Computed values

Hg2CdTe3 (space group Cc) by HSE06+D3 -> total magnetic moment 0.00 μB/formula unit